Calculated properties

Calculations on CoSI [#12] with r2SCAN+rVV10 yield an in-plane electron mass of 0.66 mₑ, a conduction-band density-of-states effective mass of 2.3 mₑ, an effective DOS N<sub>c</sub> (T = 300 K) of 8.6e+19 cm^-3, a ΔE to next CB of 0.17 eV, a hole effective mass m<sub>h</sub>* of 1.3 mₑ and an in-plane hole mass of 1.2 mₑ.
With r2SCAN+rVV10, we obtain for Ga<sub>2</sub>(SO<sub>4</sub>)(TeO<sub>3</sub>)(OH)<sub>2</sub> [#11] an in-plane electron mass of 2.4 mₑ, a conduction-band density-of-states effective mass of 6.8 mₑ, an effective DOS N<sub>c</sub> (T = 300 K) of 4.4e+20 cm^-3, a ΔE to next CB of 0.00 eV, a hole effective mass m<sub>h</sub>* of 9.1 mₑ and an in-plane hole mass of 8.9 mₑ.
With r2SCAN+U+rVV10, we obtain for V<sub>2</sub>O<sub>3</sub>F<sub>3</sub> [#8] an in-plane electron mass of 1.2 mₑ, a conduction-band density-of-states effective mass of 3.3 mₑ, an effective DOS N<sub>c</sub> (T = 300 K) of 1.5e+20 cm^-3, an energy of the next same-spin conduction band above the lowest conduction band of 0.25 eV, a hole effective mass m<sub>h</sub>* of 5.5 mₑ and an in-plane hole mass of 3.7 mₑ.
Calculations on ZrVO<sub>2</sub>Cl<sub>2</sub> [#25] with r2SCAN+U+rVV10 yield an in-plane electron mass of 3.6 mₑ, a conduction-band density-of-states effective mass of 8.6 mₑ, an effective DOS N<sub>c</sub> (T = 300 K) of 6.3e+20 cm^-3, an energy of the next same-spin conduction band above the lowest conduction band of 0.02 eV, a hole effective mass m<sub>h</sub>* of 27 mₑ and an in-plane hole mass of 18 mₑ.